[strained cells' levels (r²SCAN, without spin-orbit coupling)] monoclinic Zn2AuInTe4 [Pc, #7], temperature: 300, bands: hse06, carriers: electrons, doping: 19: electron deformation potential = 6.5 eV
[strained cells' levels (r²SCAN, without spin-orbit coupling)] monoclinic BiAsTe3 [P2_1/m, #11]: electron deformation potential = 1.6 eV
[strained cells' levels (r²SCAN, without spin-orbit coupling)] HgGa4P4Se [R3m]: electron deformation potential = 7.0 eV